DFT results

Formula & Space group & System & Theory & Remark & Result \\
\hline
P-31c Ti3O(10-10) on P21/c La2Si2O7(001) & - & - & r2SCAN+rVV10 & - & closest atomic contact across the interface 1.96 Å; interfacial dipole -0.36 eV \\
monoclinic Ag2CoTi2S6 & C2/m, no. 12 & - & r2SCAN & - & distance to the convex hull 70 meV atom⁻¹; cohesion energy 4.31 eV/atom; calculated density 4.25 g/cm3 \\
tetragonal CsTl2FeCl5 & I4/mcm, no. 140 & - & r2SCAN+U+rVV10 & - & distance to the convex hull 24 meV atom⁻¹; calculated density 4.89 g/cm3; ΔEf with SOC -1.412 eV/atom \\
Fm-3m MgO(100) on top of I41/a ZrGeO4(001) & - & - & r2SCAN+rVV10 with HSE06 band edges & - & valence band offset Ev(MgO) − Ev(ZrGeO4) 0.757 eV; conduction band offset Ec(MgO) − Ec(ZrGeO4) 1.63 eV \\
tetragonal Ta2NbW & P4/mmm, no. 123 & - & r2SCAN & - & average net Bader charge per Ta atom 0.32 e; average net Bader charge per Nb atom 0.12 e; average net Bader charge per W atom -0.77 e \\
Y4Co2Zn3 & P2/m & - & r2SCAN & - & density of states at the Fermi energy 0.60 per eV per atom \\
monoclinic Ca2Si5N8 & Cc, no. 9 & at 600 kelvin & r2SCAN & - & median free path of the heat carriers 17 nm; median vg of heat-carrying phonons 4.5 km/s; median relaxation time τ of the heat carriers 3.8 ps \\
orthorhombic BaCaMgSbP & Cmc21, no. 36 & carbon substituting for antimony (CSb) & r2SCAN+rVV10 with HSE06 band edges & further charges may be stable & PL FWHM (300 K, hole capture, initial charge -1) 0.32 eV \\